Computed values

Formula, Symmetry, Method, Harmonic heat capacity at 298 K by a learned potential [J/(mol K)]
Au₃Ir₂, Pmmn, "PET-MAD, harmonic, at constant volume, on a structure that the potential relaxed and DFT didn't", 122.0
Mo₂NiO₇, C2/c, "PET-OMat, harmonic, at constant volume, on a structure that the potential relaxed and DFT didn't", 188